First-principles data

cubic gallium antimonide (GaSb) in #225 / OFR2 / unit cell volume (8 atoms): 184.0 Å³ / volume per atom: 22.99 Å³
hexagonal TiHf2B6 in #191 / r²SCAN+D3(BJ)-ATM / unit-cell volume: 84.59 Å³ / number of formula units Z: 1 / volume per atom: 9.399 Å³
orthorhombic NaLi2Sb in #38 / DFT-LDA / cell volume (Z = 2): 226.3 Å³ / volume per atom: 28.29 Å³
tetragonal ScCoSi in #129 / r2SCAN meta-GGA / volume of the conventional unit cell: 90.36 Å³ / number of atoms in the cell: 6 / volume per atom: 15.06 Å³
chalcopyrite MgSnAs2 / HSEsol / unit cell volume: 432.5 Å³ / number of formula units Z: 4
rhombohedral KLiNb2O6 in #146 / r2SCAN meta-GGA / volume of the unit cell (hexagonal axes, 30 atoms): 375.9 Å³
trigonal MgOs2O6 in #149 / r2SCAN meta-GGA / conventional cell volume: 92.34 Å³ / number of formula units Z: 1
monoclinic Li8Mn3Sn4O15 in #12 / r²SCAN+U / unit cell volume (120 atoms): 1230 Å³